DFT results

| Compound | Symmetry | System | Method | Remark | Result |
|---|---|---|---|---|---|
| Hf4NbCrN6 | Amm2 | - | rMS-RPBEl | doubtful: it includes the strain energy of another functional's geometry | formation energy per atom -1.25 eV atom⁻¹ |
| Rb3PaU2O9 | P-3m1 | - | r²SCAN | - | electron band mass 5.70 mₑ |
| TlAlSiO4 | Pnma | oxygen interstitial | r²SCAN with HSE06 band edges | - | E_ZPL (hole capture, initial charge -1) 2.44 eV; d_FC (hole capture, initial charge state -1) 1.83 eV; mean phonon energy of the q → q + 1 hole-capture transition with q = -1 24 meV; lower bound on the Huang–Rhys factor S for hole capture in charge state -1 77.2; classical barrier for nonradiative hole capture in charge state -1 0.05 eV |
| LaAgSb2 | P4/nmm | - | LAK | - | formation energy per atom -0.74 eV atom⁻¹ |
| Fe2Ir | Cmcm | - | r²SCAN | - | average Bader charge of Fe 0.47 e; average Bader charge of Ir -0.95 e |
| aluminum niobate (AlNbO4) | Pnc2 | - | r²SCAN | - | shear modulus G 86.7 GPa; Young's modulus of elasticity 229 GPa; Poisson ratio 0.32; crystallographic density D_x 5.04 g cm⁻³; bulk modulus B 205 GPa; universal elastic anisotropy (A_U) 0.56 |
| NaMgP | P4/nmm | - | r²SCAN | - | electron DOS effective mass 0.80 mₑ; N_C (300 K) 1.8e+19 cm^-3; E_CB2 − E_CB1 0.00 eV; effective mass of a hole (m*_h) 1.2 mₑ; density of states effective mass of holes 3.1 mₑ; 300 K effective density of valence-band states N_V 1.4e+20 cm^-3 |
| CrNb4V2SiO20 | P-4 | - | r²SCAN+rVV10 | - | crystallographic density D_x 4.14 g cm⁻³; formation energy with respect to competing phases 4 meV per atom; E_coh per atom 6.33 eV atom⁻¹ |
| BaSbO2Cl | Cmcm | - | r²SCAN shifted to the HSE06 gap | - | refractive index along the a axis at 589 nm 2.00; refractive index along the b axis at 589 nm 1.93; index of refraction for c-polarized light (589 nm) 2.05 |
| LiTlHPO3 | C2 | - | r²SCAN+rVV10 and r²SCAN | signs depend on the cell's orientation | piezoelectric strain tensor component d14 8.8 pC/N; piezoelectric strain tensor component d16 -7.9 pC/N; piezoelectric strain tensor component d21 4.2 pC/N; piezoelectric strain tensor component d22 -3.8 pC/N; piezoelectric strain tensor component d23 -1.0 pC/N; piezoelectric strain tensor component d25 3.6 pC/N |
| CaNiGe3 | Pm-3n | (211) surface, no spin | r²SCAN | - | workfunction 3.87 eV |
| LiBeN | P21/c | lithium vacancy | r²SCAN with HSE06 band edges | further charges may be stable | (1-/0) defect level above the top of the valence band 0.81 eV; (1-/0) defect level below the bottom of the conduction band 3.09 eV |
| TiVRuAl | F-43m | - | r²SCAN | - | reflectance (λ = 450 nm) 60 %; reflectance (λ = 550 nm) 51 %; reflectance (λ = 633 nm) 49 %; reflectance (λ = 650 nm) 49 % |
| CaYCu3 | Cmcm | wavelength: 633, thickness: 10 | r²SCAN, for the best-conducting or the mean polarisation | above a zero of ε1 at 7.19 eV that is too damped to count | lowest plasmon energy for the most conductive or the average polarisation 11.57 eV |
| Th4TiGe4MoN14 | Cm | - | HSE06 | - | volume per atom 14.1 Å³ per atom |
| HfNi4Ir | F-43m | - | r²SCAN | - | single-crystal elastic constant C11 383 GPa; single-crystal elastic constant C12 162 GPa; single-crystal elastic constant C44 123 GPa |
| Rb3Y3NpSe8 | R-3m | - | r²SCAN+rVV10 | - | formation energy per atom -1.95 eV atom⁻¹ |
| NbNi6Cu | P-6m2 | - | r²SCAN | - | C_abs/V of a small sphere in water (400–700 nm) 10 μm²/μm³; C_abs/V of a small sphere in water (700–1350 nm) 3.5 μm²/μm³ |
| Ca2CuIrO6 | C2/m | - | r²SCAN | - | single-crystal elastic constant C11 162 GPa; single-crystal elastic constant C12 81.5 GPa; single-crystal elastic constant C13 81.4 GPa; single-crystal elastic constant C22 243 GPa; single-crystal elastic constant C23 114 GPa; single-crystal elastic constant C33 260 GPa |
| calcium orthovanadate (Ca3V2O8) | C2/m | tungsten substituting for vanadium, 1-in-8 replacement | r²SCAN | - | net spin magnetisation per cell 1 μ_B; highest spin moment of any atom 0.718 μ_B |
| cesium periodate (CsIO4) | Pnma | - | r²SCAN | - | electron DOS effective mass 0.78 mₑ; N_C (300 K) 1.7e+19 cm^-3; E_CB2 − E_CB1 0.23 eV; effective mass of a hole (m*_h) 14 mₑ; density of states effective mass of holes 16 mₑ; 300 K effective density of valence-band states N_V 1.6e+21 cm^-3 |
| C8H6ClNO | P21/c | - | r²SCAN+rVV10 shifted to the HSE06 gap | - | principal refractive index at 589 nm (29° from a) 1.56; refractive index along the b axis at 589 nm 1.85; refractive index (589 nm, 27° from c) 2.10 |
| MgZn2O3 | I4/mmm | P = 1.5 GPa | PBEsol | - | lowest ω_opt(Γ) (< 0 if imaginary) 124.9 1/cm; direction-averaged lattice contribution to the thermal conductivity at room temperature 13.75 W m-1 K-1; lattice thermal conductivity κ_⊥ (normal to c) at room temperature 14.96 W m-1 K-1; average lattice thermal conductivity of the isotopically pure crystal at room temperature 13.95 W m-1 K-1 |
| C10H12Br2O4 | P21/c | - | r²SCAN+rVV10 | - | Br 4p orbital occupancy per atom 5.1; VBM-referenced center of mass of the occupied Br 4p partial DOS -1.16 eV |
| orthorhombic copper cadmium germanium sulfide | - | - | r²SCAN | - | maximum polar LO phonon wavenumber 396 1/cm |
| Li2MoO4 | R-3 | - | revPBE | of the electrons alone, at long wavelengths | optical index n 1.65; Δn 0.00776 |
| WPd12Al3 | P4/mmm | - | r²SCAN | - | volume per atom 14.6 Å³ per atom |
| Pb2STe | R-3m | - | HSE06 | - | theoretical min. direct gap 0.915 eV |
| CaCu2 | P6/mmm | - | r²SCAN | - | real part ε_1 of the complex permittivity for 633 nm light -5.9; imaginary part of the relative permittivity at 633 nm 8.8 |
| InAsTe3 | P21/m | - | HSE06+SOC | - | σ_3/τ (undoped, 300 K) 0.19 ×10¹⁸ per Ω m s; σ_3/τ (undoped, 600 K) 1.1 ×10¹⁸ per Ω m s; σ_3/τ (undoped, 900 K) 2.8 ×10¹⁸ per Ω m s |
| BaSm2PtO5 | P4/mbm | calculated at 300 K | r²SCAN | - | median MFP of heat-carrying phonons 12 nm; median phonon group velocity (heat-carrying modes) 2.4 km/s; median relaxation time τ of the heat carriers 5.6 ps |
| Pd15P2 | R-3 | - | r²SCAN | - | ħω_p,a 3.1 eV; plasma frequency ω_p along c 2.9 eV |